Compound & Symmetry & Functional & Remark & Result \\
\hline
rock-salt SrO & Fm-3m & rigid-ion Morse (force field) & - & cell volume 136.2 Å³; number of atoms in the cell 8 \\
MgCdCu2O4 & P4mm & DFT (r2SCAN) & - & cell volume (8 atoms) 106.6 Å³; volume per atom 13.32 Å³ \\
C$_{16}$GdNb$_{15}$ & Im$\bar{3}$m & DFT (r2SCAN) & - & cell volume (Z = 2) 736.6 Å³ \\
Hf$_2$InNbO$_8$ & P2 & r²SCANh & - & cell volume 145.3 Å³; number of atoms in the cell 12 \\
AsIn$_3$P$_2$ & Imm2 & PET-MAD-S 1.6 (machine-learned potential) & - & cell volume (12 atoms) 319.1 Å³ \\
O$_6$SiTeZn & P4$_2$nm & DFT (r2SCAN) & - & cell volume (Z = 2) 176.4 Å³ \\
CdPb$_2$S$_3$ & Immm & DFT (r2SCAN) & - & cell volume 294.3 Å³; number of atoms in the cell 12 \\
lithium zinc thiophosphate & I$\bar{4}$ & r²SCAN+rVV10 & - & cell volume (Z = 2) 275.5 Å³ \\
WAs & Cmcm & SevenNet-0 (machine-learned potential) & doubtful: it relaxed to a cell whose proportions differ from the given one's by over 8% & cell volume 389.6 Å³; number of atoms in the cell 24 \\
CsNa$_2$NbO$_4$ & I$\bar{4}$2m & DFT (PBEsol) & - & cell volume (16 atoms) 283.3 Å³; volume per atom 17.71 Å³ \\
B$_2$SiV$_5$ T2 phase & - & MACE-MPA-0 (machine-learned potential) & - & cell volume 363.6 Å³; number of atoms in the cell 32; volume per atom 11.36 Å³ \\
Ba$_3$Bi$_2$Ca$_3$H$_3$Sb & R32 & DFT (r2SCAN) & - & cell volume (hexagonal axes) 1052 Å³; number of atoms in the cell 36 \\